DFT results

Task: estimate the HSE06 hybrid DFT result for Cl₂CsISn (P2₁/m, No. 11).
Answer: computed band gap 3.0 eV